{"formula": "Zr2Ni on AlGaN2(10-10)", "xc": "r²SCAN", "energy per unit interface area [J m⁻²]": -1.07}
{"formula": "NiAs on InP(001)", "xc": "r²SCAN", "energy per unit interface area [J m⁻²]": 0.860}
{"formula": "PtGa₂ in contact with Ge(001)", "xc": "r²SCAN", "energy per unit interface area [J m⁻²]": 0.80}
{"formula": "Y₃Si₅ in contact with Si(001), with interfacial Pt", "xc": "r²SCAN", "energy per unit interface area [J m⁻²]": 0.39}
{"formula": "CrB in contact with AlGaN₂(0001)", "xc": "r²SCAN", "energy per unit interface area [J m⁻²]": 2.70}
{"formula": "NiSb₂ in contact with Ge(001)", "xc": "r²SCAN", "energy per unit interface area [J m⁻²]": 0.66}
{"formula": "Be in contact with Ge(111)", "xc": "r²SCAN", "energy per unit interface area [J m⁻²]": 1.32}
{"formula": "Be₅Au in contact with AlN(0001)", "xc": "r²SCAN", "energy per unit interface area [J m⁻²]": 1.52}
{"formula": "W2B on c-BN(001)", "xc": "r²SCAN", "energy per unit interface area [J m⁻²]": 4.53}
{"formula": "ScRh in contact with Ge(001)", "xc": "r²SCAN", "energy per unit interface area [J m⁻²]": 0.68}
{"formula": "RuAl in contact with AlSb(001)", "xc": "r²SCAN", "energy per unit interface area [J m⁻²]": 0.71}
{"formula": "Ti2Pd on 6H-SiC(0001)", "xc": "r²SCAN", "energy per unit interface area [J m⁻²]": 1.11}
{"formula": "PdSi on CdS(10-10)", "xc": "r²SCAN", "energy per unit interface area [J m⁻²]": 0.86}
{"formula": "PdSi on Si(110), with segregated Se", "xc": "r²SCAN", "energy per unit interface area [J m⁻²]": 0.81}
{"formula": "Ca₂In in contact with 6H-SiC(0001)", "xc": "r²SCAN", "energy per unit interface area [J m⁻²]": 1.37}
{"formula": "ScIn₃ in contact with InP(001)", "xc": "r²SCAN", "energy per unit interface area [J m⁻²]": 0.14}
{"formula": "ScSe on 4H-SiC(000-1)", "xc": "r²SCAN", "energy per unit interface area [J m⁻²]": 1.22}
{"formula": "Mo₃Si in contact with ZnTe(110)", "xc": "r²SCAN", "energy per unit interface area [J m⁻²]": 1.90}
{"formula": "Au₃Cu in contact with diamond(001)", "xc": "r²SCAN", "energy per unit interface area [J m⁻²]": 4.72}
{"formula": "Ta5B6 on N-terminated diamond(001)", "xc": "r²SCAN", "energy per unit interface area [J m⁻²]": 3.12}
{"formula": "Y₂Au in contact with In₂AsP(110)", "xc": "r²SCAN", "energy per unit interface area [J m⁻²]": -1.66}
{"formula": "Rh on BP(110)", "xc": "r²SCAN", "energy per unit interface area [J m⁻²]": -0.119}
{"formula": "Pt in contact with GaSb(110)", "xc": "r²SCAN", "energy per unit interface area [J m⁻²]": -1.54}
{"formula": "Y2Au on Ga2AsP(110)", "xc": "r²SCAN", "energy per unit interface area [J m⁻²]": -1.78}
{"formula": "MoRh₃ in contact with 4H-SiC(0001̄)", "xc": "r²SCAN", "energy per unit interface area [J m⁻²]": 0.28}
{"formula": "TaSi₂ in contact with InGaAs₂(110)", "xc": "r²SCAN", "energy per unit interface area [J m⁻²]": 1.65}
{"formula": "TaSi2 on Ge(001)", "xc": "r²SCAN", "energy per unit interface area [J m⁻²]": 1.58}
{"formula": "VGe₂ in contact with Si(001)", "xc": "r²SCAN", "energy per unit interface area [J m⁻²]": 1.09}
{"formula": "LaSi in contact with Si(001)", "xc": "r²SCAN", "energy per unit interface area [J m⁻²]": 0.630}